In experiments on La2CuO4 (Cmce), the bulk modulus is 113 GPa (single crystal, 297 K, from the measured stiffnesses, resonant ultrasound).
Q: What does DFT-r2SCAN give for T′-phase La2CuO4?
A: The pressure coefficient dω/dp of the highest optical phonon is 3.4 cm-1/GPa, the mode Grüneisen parameter of the highest-frequency phonon is 0.94, the minimum Grüneisen coefficient of vibrational modes with wavenumbers of at least 50 cm-1 is 0.94 and the bulk modulus of elasticity is 138 GPa.

Q: What does DFT-r2SCAN give for Ba4B2ON4 (Cmce)?
A: The pressure coefficient dω/dp of the highest optical phonon is 9.2 cm-1/GPa, the mode Grüneisen parameter of the highest-frequency phonon is 0.31, the minimum Grüneisen coefficient of vibrational modes with wavenumbers of at least 50 cm-1 is 0.01 and the bulk modulus of elasticity is 59 GPa.

Q: What does DFT-r2SCAN give for MnGa2 (#123)?
A: The pressure coefficient dω/dp of the highest optical phonon is 6.7 cm-1/GPa, the mode Grüneisen parameter of the highest-frequency phonon is 1.83, the minimum Grüneisen coefficient of vibrational modes with wavenumbers of at least 50 cm-1 is 1.3 and the bulk modulus of elasticity is 81 GPa.

Task: estimate the DFT-r2SCAN result for AgZnPS4 (#82).
Answer: pressure coefficient dω/dp of the highest optical phonon 6.7 cm-1/GPa, mode Grüneisen parameter of the highest-frequency phonon 0.51, minimum Grüneisen coefficient of vibrational modes with wavenumbers of at least 50 cm-1 -0.1 and bulk modulus of elasticity 40 GPa

Q: What does DFT-r2SCAN give for YIrGe2 (#71)?
A: The pressure coefficient dω/dp of the highest optical phonon is 3.5 cm-1/GPa, the mode Grüneisen parameter of the highest-frequency phonon is 1.74, the minimum Grüneisen coefficient of vibrational modes with wavenumbers of at least 50 cm-1 is 0.2 and the bulk modulus of elasticity is 133 GPa.

Q: What does DFT-r2SCAN give for MgGa4O7 (#15)?
A: The pressure coefficient dω/dp of the highest optical phonon is 5.3 cm-1/GPa, the mode Grüneisen parameter of the highest-frequency phonon is 0.83, the minimum Grüneisen coefficient of vibrational modes with wavenumbers of at least 50 cm-1 is -4.6 and the bulk modulus of elasticity is 126 GPa.

Task: estimate the r2SCAN+U result for MoO(PO4) (#9).
Answer: pressure coefficient dω/dp of the highest optical phonon 3.7 cm-1/GPa, mode Grüneisen parameter of the highest-frequency phonon 0.17, minimum Grüneisen coefficient of vibrational modes with wavenumbers of at least 50 cm-1 -0.74 and bulk modulus of elasticity 51 GPa

Q: What does DFT-r2SCAN give for KNaGdNbO5 (P4/nmm)?
A: The pressure coefficient dω/dp of the highest optical phonon is 8.5 cm-1/GPa, the mode Grüneisen parameter of the highest-frequency phonon is 0.89, the minimum Grüneisen coefficient of vibrational modes with wavenumbers of at least 50 cm-1 is 0.06 and the bulk modulus of elasticity is 84 GPa.

Q: What does r2SCAN+rVV10 give for MgHgSe2 (R3m)?
A: The pressure coefficient dω/dp of the highest optical phonon is 9.9 cm-1/GPa, the mode Grüneisen parameter of the highest-frequency phonon is 1.84, the minimum Grüneisen coefficient of vibrational modes with wavenumbers of at least 50 cm-1 is 1.06 and the bulk modulus of elasticity is 51 GPa.

Task: estimate the DFT-r2SCAN result for Cu2Al2TeS3 (C2).
Answer: pressure coefficient dω/dp of the highest optical phonon 8.3 cm-1/GPa, mode Grüneisen parameter of the highest-frequency phonon 1.50, minimum Grüneisen coefficient of vibrational modes with wavenumbers of at least 50 cm-1 -0.4 and bulk modulus of elasticity 77 GPa

Task: estimate the DFT-r2SCAN result for LaVGe3 (#194).
Answer: pressure coefficient dω/dp of the highest optical phonon 5.6 cm-1/GPa, mode Grüneisen parameter of the highest-frequency phonon 1.78, minimum Grüneisen coefficient of vibrational modes with wavenumbers of at least 50 cm-1 0.8 and bulk modulus of elasticity 88 GPa

Task: estimate the DFT-r2SCAN result for Ti4TaC5 (#87).
Answer: pressure coefficient dω/dp of the highest optical phonon 3.1 cm-1/GPa, mode Grüneisen parameter of the highest-frequency phonon 1.23, minimum Grüneisen coefficient of vibrational modes with wavenumbers of at least 50 cm-1 1.23 and bulk modulus of elasticity 278 GPa